Simulation summary

With r2SCAN, we obtain for ordered NiGa₀.₂₅Al₀.₇₅ (P4/mmm, No. 123) a bulk modulus B of 178 GPa.
Experimentally, ZnO (wurtzite, P63mc) has an electronic permittivity of 3.75. With r2SCAN, we obtain for rock-salt ZnO an absolute Raman scattering efficiency of the strongest line of 0 ×10⁻⁹ per cm per sr, a Raman efficiency (total) of 0 ×10⁻⁹ per cm per sr and a Tr(ε∞)/3 of 4.76.
Calculations on holes in the valence band of calcium beryllium arsenide (CaBe₂As₂) (P3̄m1, No. 164) with HSE06+SOC yield a maximum PF/τ at 300 K with a Seebeck coefficient of at least 100 μV/K in magnitude of 2.5 ×10¹⁰ W/(m K² s) and a maximum PF/τ at 600 K with a Seebeck coefficient of at least 100 μV/K in magnitude of 12 ×10¹⁰ W/(m K² s).
Calculations on YBiOS₂ (P4/nmm, No. 129) with r2SCAN shifted to the HSE06 gap+SOC yield a calculated blueshift of the absorption onset from the bandgap of 0.00 eV and an ideal solar conversion efficiency of a 0.5 micron thick PV cell without phonon-assisted absorption of 15.9 %.
With r2SCAN, we obtain for calcium gallium germanide (CaGaGe₃) (P2₁/m, No. 11) a single-crystal elastic constant C11 of 97.7 GPa, a single-crystal elastic constant C12 of 23.5 GPa, a single-crystal elastic constant C13 of 23.6 GPa, a single-crystal elastic constant C22 of 137 GPa, a single-crystal elastic constant C23 of 46.3 GPa and a single-crystal elastic constant C33 of 103 GPa.
With r2SCAN, we obtain for Nb3W3Mo2 (Immm) an ε2 at 0.5 eV excluding the intraband (Drude) term of 47, an ε2 at 0.75 eV excluding the intraband (Drude) term of 35, an ε2 at 1 eV excluding the intraband (Drude) term of 31, an ε2 at 1.25 eV excluding the intraband (Drude) term of 33, an ε2 at 1.5 eV excluding the intraband (Drude) term of 30 and an ε2 at 2 eV excluding the intraband (Drude) term of 22.
Calculations on Cs₂YbP₂O₇ (Cm, No. 8) with r2SCAN yield a volume per atom of 16.8 Å³/atom.
With MACE-MPA-0 (machine-learned potential), we obtain for lithium iridium gold oxide (LiIr₂AuO₆) (R3, No. 146) a bulk modulus B of 169 GPa.